Calculated properties

[r²SCAN] Pr3WO6(BO3) (space group P6_3): modulus of hydrostatic compression = 129 GPa
[r²SCAN] CsBe4P2As (space group P4/mmm) (remark: without LO-TO splitting): maximum zone-center phonon frequency (no LO-TO splitting) = 599 1/cm